{"compound": "Mg2ZnO3", "space_group": "Cmc21", "system": "interstitial H, in the growth that favours it most", "method": "r2SCAN with HSE06 band edges", "formation energy (EF = Eg/2) [eV]": 0.91}
{"compound": "AlGa3BAs5", "space_group": "#44", "system": "(1 0 0) surface plane, 7.7 Å film", "method": "sX-LDA", "calculated band gap [eV]": 0.8}
{"compound": "CuDy3GeS7", "space_group": "#173", "system": "(10-10) surface plane, S termination above S and Dy, from the bulk band edges", "method": "DFT-r2SCAN", "remark": "4f levels left out", "CBM depth below vacuum [eV]": 3.7}
{"compound": "ScAlB4", "space_group": "Cmmm", "method": "DFT-r2SCAN", "formation energy per atom [eV/atom]": -0.5}
{"compound": "Mg3Pd4Zn", "space_group": "I4/mmm", "method": "DFT-r2SCAN", "hyperbolic spectral bandwidth Δ(ħω) [eV]": 0.00, "⟨ε2^inter⟩ (800–2500 nm)": 13}
{"compound": "PtSi3P2", "space_group": "P1", "method": "GW (G0W0 from r2SCAN)", "calculated direct band gap [eV]": 1.72, "quasiparticle weight at the valence band maximum": 0.78, "CBM quasiparticle weight Z": 0.78, "calculated spin-orbit-corrected direct band-gap energy [eV]": 1.66}
{"compound": "Ga4CN2O", "space_group": "#121", "method": "DFT-HSE06", "calculated minimum direct band gap [eV]": 2.865}
{"compound": "YHf2Zr3N6", "space_group": "C2/m", "system": "(100) surface, 13.7 Å film", "method": "DFT-PBEsol", "vacuum work function [eV]": 2.4}
{"compound": "NiClF3", "space_group": "#1", "method": "r2SCAN+U+rVV10", "me* [mₑ]": 17.00}
{"compound": "Ti3P2S8", "space_group": "P-3m1", "method": "r2SCAN + spin-orbit coupling", "magnetocrystalline anisotropy energy [meV per magnetic atom]": -0.010, "μ₀M_spin [T]": 0.08}
{"compound": "CuTm2B4O10", "space_group": "#14", "method": "r2SCAN shifted to the HSE06 gap", "static index of refraction (electronic only)": 1.79, "electronic dielectric constant": 3.21, "n(589 nm)": 1.81, "optical anisotropy Δn in the long-wavelength limit": 0.054, "birefringence Δn at 589 nm": 0.061, "Abbe coefficient": 62}
{"compound": "ordered GaSb0.25As0.75", "space_group": "#215", "method": "r2SCAN+rVV10", "average linear CTE at 100 K [10⁻⁶/K]": 3.1, "average linear CTE at 200 K [10⁻⁶/K]": 5.7, "average linear CTE at 300 K [10⁻⁶/K]": 6.5, "average linear CTE at 400 K [10⁻⁶/K]": 6.7, "average linear CTE at 500 K [10⁻⁶/K]": 6.9, "average linear CTE at 700 K [10⁻⁶/K]": 7.0}